Calculated properties

* ScMgIrSn in F-43m: r²SCAN energy above hull 102 meV/atom, cohesive energy 4.63 eV/atom, density 8.94 g/cm³, formation energy with spin-orbit coupling -0.589 eV/atom
* orthorhombic LaTaON2 in Fmmm: r²SCAN energy above hull 50 meV/atom, cohesive energy 7.06 eV/atom, density 9.20 g/cm³, formation energy with spin-orbit coupling -2.198 eV/atom
* orthorhombic K2PtTeS in Imm2: r²SCAN+rVV10 energy above hull 43 meV/atom, cohesive energy 3.69 eV/atom, density 5.19 g/cm³, formation energy with spin-orbit coupling -0.964 eV/atom
* Ba2Sr7Ca2 in C2/m: r²SCAN energy above hull 76 meV/atom, cohesive energy 1.83 eV/atom, density 2.57 g/cm³
* triclinic Li2FeTeO6 in P1: r²SCAN+U energy above hull 102 meV/atom, density 5.01 g/cm³, formation energy with spin-orbit coupling -1.559 eV/atom
* AgCrTiS4 in P1: r²SCAN energy above hull 18 meV/atom, cohesive energy 4.31 eV/atom, density 4.07 g/cm³
* rhombohedral RbSr2AtO6 in R-3: r²SCAN energy above hull 21 meV/atom, density 5.31 g/cm³, formation energy with spin-orbit coupling -1.652 eV/atom
* rhombohedral BaPb2P2 in R-3m: r²SCAN+rVV10 energy above hull 0.0 meV/atom, cohesive energy 3.74 eV/atom, density 6.81 g/cm³, formation energy with spin-orbit coupling -0.588 eV/atom
* triclinic C13H11N3OS in P-1: r²SCAN+rVV10 energy above hull 256 meV/atom, cohesive energy 5.07 eV/atom, density 1.43 g/cm³
* Ba2Y2O5 in P4/mmm: r²SCAN energy above hull 103 meV/atom, cohesive energy 6.25 eV/atom, density 5.46 g/cm³
* BiRuS in P21/c: r²SCAN energy above hull 0.0 meV/atom, cohesive energy 4.20 eV/atom, density 9.61 g/cm³, formation energy with spin-orbit coupling -0.328 eV/atom
* orthorhombic La2TiN3H in Immm: r²SCAN energy above hull 0.0 meV/atom, cohesive energy 5.65 eV/atom, density 6.37 g/cm³